{"compound": "β-ZrNiH", "space_group": "#63", "method": "r2SCAN", "optical dielectric constant (real part, 633 nm)": -1.7, "ε″(633 nm)": 22}
{"compound": "orthorhombic Mg₅Au₂In₂", "space_group": "#64", "method": "r2SCAN", "NN Mg–Au separation [Å]": 2.69, "NN Mg–In separation [Å]": 2.97}